DFT results

tetragonal Mg-Ti-Ga compound MgTiGa2 in P4/mmm
functional: LDA
volume of the unit cell: 62.10 Å³
number of atoms in the cell: 4
volume per atom: 15.52 Å³

monoclinic yttrium gold sulfide (YAuS2) in P2/m
functional: vdW-DF2
remark: doubtful: it relaxed to a cell whose proportions differ from the given one's by over 8%
unit cell volume: 208.9 Å³
number of atoms in the cell: 8
volume per atom: 26.12 Å³

cubic Cd4Se3S in Pm-3m
functional: MACE-MPA-0 (machine-learned potential)
unit cell volume: 184.0 Å³
number of formula units Z: 1

tetragonal La-Al compound La7Al in P4/mmm
functional: r2SCAN
unit-cell volume (Z = 1): 271.0 Å³
volume per atom: 33.87 Å³

monoclinic MgBiSbF8 in Cm
functional: r²SCAN+D3(BJ)
unit cell volume: 308.6 Å³
number of atoms in the cell: 22

monoclinic CuSi2P3 in Cm
functional: SOGGA
unit cell volume: 210.3 Å³
number of formula units Z: 2
volume per atom: 17.52 Å³

orthorhombic zinc tellurite in Pbca
functional: r²SCAN+rVV10
unit cell volume (Z = 8): 561.6 Å³

monoclinic hafnium titanium niobium silicide (HfTiNb2Si4) in Pm
functional: PET-OMat-S (machine-learned potential)
volume of the conventional unit cell: 126.0 Å³
number of formula units Z: 1

hexagonal gallium phosphide
functional: LDA
unit cell volume (Z = 2): 80.25 Å³
volume per atom: 20.06 Å³

hexagonal strontium mercury silicide (SrHgSi) in P6_3/mmc
functional: SCAN
unit cell volume: 155.5 Å³
number of formula units Z: 2

zinc-blende gallium nitride
functional: PBE+D3(BJ)
unit-cell volume: 95.58 Å³
number of formula units Z: 4

tetragonal Sr24Ti7O36(CO4) in I-4m2
functional: r²SCANh
cell volume V: 2134 Å³
number of formula units Z: 2

tetragonal Pt-Pd-Li compound PtPd2Li in P4/mmm
functional: PET-MAD-S 1.6 (machine-learned potential)
unit cell volume (Z = 1): 57.23 Å³
volume per atom: 14.31 Å³

orthorhombic Mn-Au-Co-Ni compound MnAuCoNi5 in Pmmm
functional: SevenNet-0 (machine-learned potential)
cell volume V (8 atoms): 94.65 Å³
volume per atom: 11.83 Å³

orthorhombic lead hafnate in Pbam
functional: r²SCAN+rVV10
unit cell volume: 557.2 Å³
number of formula units Z: 8

monoclinic SiGe5N8 in Pm
functional: PBE
conventional cell volume: 174.7 Å³
number of formula units Z: 1

monoclinic Pt4Ag2Se5S in Cm
functional: PBEsol
unit cell volume (24 atoms): 470.8 Å³
volume per atom: 19.62 Å³

orthorhombic iridium diselenide in Pnma
functional: optB86b-vdW
cell volume: 478.1 Å³
number of atoms in the cell: 24

Mo6IrRh in Pm-3
functional: HSE06
cell volume V (Z = 1): 120.1 Å³
volume per atom: 15.01 Å³

NbTiS2Se2 in C2/m
functional: LDA
unit cell volume (12 atoms): 223.7 Å³
volume per atom: 18.65 Å³

orthorhombic Mg-Cd-Sc-Zn compound Mg2CdSc6Zn3 in Cmmm
functional: PET-OMat-S (machine-learned potential)
cell volume V (24 atoms): 500.1 Å³

orthorhombic Hf3VCN3 in Amm2
functional: LAK
remark: doubtful
cell volume: 184.6 Å³
number of formula units Z: 2
volume per atom: 11.54 Å³

orthorhombic potassium copper zinc telluride (KCuZnTe2) in Cccm
functional: r2SCAN
cell volume (20 atoms): 551.2 Å³

trigonal Pb2SnS2Te in P-3m1
functional: PBEsol
cell volume (Z = 1): 163.9 Å³